Computed values

Task: estimate the HSE06 result for intermetallic Ca<sub>4</sub>AuBi in P2<sub>1</sub>/m, no. 11.
Answer: calculated band gap 0.00 eV